Simulation summary

We ran DFT (r2SCAN) on Ru2GdSi2 (I4/mmm) (remark: metallic, and in good metals electrons carry most of the heat) and found that its electronic thermal conductivity at 300 K from the Wiedemann–Franz law (PBEsol) is 46 W m-1 K-1, its bulk/shear modulus ratio is 1.79, its P-wave velocity VP is 5.73 km s⁻¹, its vt is 3.24 km s⁻¹, its mean sound speed is 3.61 km s⁻¹, its Debye temperature θD is 420 K and its κph,min is 1.0 W m-1 K-1. When ordered CoGa0.5Al0.5 (P4/mmm) is calculated with DFT (r2SCAN) (remark: metallic, and in good metals electrons carry most of the heat), the electronic thermal conductivity from the Wiedemann–Franz law at 300 K is 150 W m-1 K-1, the bulk/shear modulus ratio is 1.52, the P-wave velocity VP is 6.53 km s⁻¹, the vt is 3.87 km s⁻¹, the mean sound speed is 4.28 km s⁻¹, the Debye temperature θD is 565 K and the κph,min is 1.6 W m-1 K-1. When Nb3V3Ir2 (R32) is calculated with DFT (r2SCAN) (remark: metallic, and in good metals electrons carry most of the heat), the electronic thermal conductivity from the Wiedemann–Franz law at 300 K is 31 W m-1 K-1, the bulk/shear modulus ratio is 2.08, the P-wave velocity VP is 5.97 km s⁻¹, the vt is 3.23 km s⁻¹, the mean sound speed is 3.61 km s⁻¹, the Debye temperature θD is 432 K and the κph,min is 1.1 W m-1 K-1. When FeB-type HfSi (at 300 K) is calculated with DFT (r2SCAN) (remark: metallic, and in good metals electrons carry most of the heat; the lattice part leaves out scattering by electrons, so may be too high), the electronic thermal conductivity from the Wiedemann–Franz law at 300 K is 41 W m-1 K-1, the lattice thermal conductivity along the a axis is 36 W m-1 K-1, the κph ∥ b is 46 W m-1 K-1 and the κph ∥ c is 37 W m-1 K-1. When Zr6GaN4 (Cmcm) is calculated with DFT (r2SCAN) (remark: metallic, and in good metals electrons carry most of the heat), the electronic thermal conductivity from the Wiedemann–Franz law at 300 K is 12 W m-1 K-1, the bulk/shear modulus ratio is 1.83, the P-wave velocity VP is 6.87 km s⁻¹, the vt is 3.87 km s⁻¹, the mean sound speed is 4.30 km s⁻¹, the Debye temperature θD is 528 K and the κph,min is 1.4 W m-1 K-1. When Pd5B2 (C2/c) is calculated with DFT (r2SCAN) (remark: metallic, and in good metals electrons carry most of the heat), the electronic thermal conductivity from the Wiedemann–Franz law at 300 K is 38 W m-1 K-1, the bulk/shear modulus ratio is 3.61, the P-wave velocity VP is 5.07 km s⁻¹, the vt is 2.28 km s⁻¹, the mean sound speed is 2.57 km s⁻¹, the Debye temperature θD is 330 K and the κph,min is 1.0 W m-1 K-1. When Sn2Ag (I4/mcm) is calculated with DFT (r2SCAN) (remark: metallic, and in good metals electrons carry most of the heat), the electronic thermal conductivity at 300 K from the Wiedemann–Franz law (PBEsol) is 40 W m-1 K-1, the bulk/shear modulus ratio is 5.95, the P-wave velocity VP is 3.13 km s⁻¹, the vt is 1.16 km s⁻¹, the mean sound speed is 1.32 km s⁻¹, the Debye temperature θD is 136 K and the κph,min is 0.37 W m-1 K-1. When ordered Hf2.5Zr0.5C2 (C2/m) is calculated with DFT (r2SCAN) (remark: metallic, and in good metals electrons carry most of the heat), the electronic thermal conductivity from the Wiedemann–Franz law at 300 K is 8.5 W m-1 K-1, the bulk/shear modulus ratio is 1.79, the P-wave velocity VP is 5.21 km s⁻¹, the vt is 2.95 km s⁻¹, the mean sound speed is 3.28 km s⁻¹, the Debye temperature θD is 396 K and the κph,min is 1.0 W m-1 K-1.